Formula, Symmetry, Method, Result
tetragonal Sr₈Fe₈O₂₃, -, r²SCAN+U, elastic constant (C11) 301 GPa; elastic constant (C12) 81.4 GPa; elastic constant (C13) 98.5 GPa; elastic constant (C33) 252 GPa; elastic constant (C44) 95.9 GPa; elastic constant (C66) 64.2 GPa
Ti₂Pd₃Au₂, #12, r2SCAN, elastic constant (C44) 70.3 GPa; elastic constant (C55) 46.6 GPa; elastic constant (C66) 83.9 GPa; elastic constant (C15) -15.4 GPa; elastic constant (C25) 11.6 GPa; elastic constant (C35) 20.5 GPa
Ca2LaPd, Cmcm, r2SCAN, elastic constant (C11) 54.8 GPa; elastic constant (C12) 21.4 GPa; elastic constant (C13) 19.8 GPa; elastic constant (C22) 40.3 GPa; elastic constant (C23) 14.9 GPa; elastic constant (C33) 39.9 GPa
Zr3CuZn2, P4/mmm, r2SCAN, elastic constant (C11) 140 GPa; elastic constant (C12) 97.4 GPa; elastic constant (C13) 107 GPa; elastic constant (C33) 140 GPa; elastic constant (C44) 54.6 GPa; elastic constant (C66) 43.3 GPa